Computed values

* La2Pt3Sb [Fmmm]: r²SCAN CIE 1976 lightness 76, CIELAB red-green coordinate a* 2, CIELAB b* (+ yellow, − blue) 0.00, CIELAB chroma C* 2
* ScAlB4 [Pbam]: r²SCAN CIE 1976 lightness 73, CIELAB red-green coordinate a* 2, CIELAB b* (+ yellow, − blue) 2, CIELAB chroma C* 3
* Sr4ZnIn3 [P4/mmm]: r²SCAN CIE 1976 lightness 82, CIELAB red-green coordinate a* 0.00, CIELAB b* (+ yellow, − blue) -1, CIELAB chroma C* 1
* AuSn4Sb2 [C2/m]: r2SCAN+rVV10 CIE 1976 lightness 82, CIELAB red-green coordinate a* 2, CIELAB b* (+ yellow, − blue) 1, CIELAB chroma C* 2
* YMg2Pt2 [Cmc21]: r²SCAN CIE 1976 lightness 81, CIELAB red-green coordinate a* 2, CIELAB b* (+ yellow, − blue) 7, CIELAB chroma C* 8
* Sc5Pd2Al4 [Pbam]: r²SCAN CIE 1976 lightness 80, CIELAB red-green coordinate a* -2, CIELAB b* (+ yellow, − blue) 3, CIELAB chroma C* 3
* Ba2PtGaN [P21/m]: r2SCAN+rVV10 CIE 1976 lightness 66, CIELAB red-green coordinate a* -3, CIELAB b* (+ yellow, − blue) -6, CIELAB chroma C* 7
* Ta6VAl [Pm-3]: r²SCAN CIE 1976 lightness 82, CIELAB red-green coordinate a* 1, CIELAB b* (+ yellow, − blue) 2, CIELAB chroma C* 2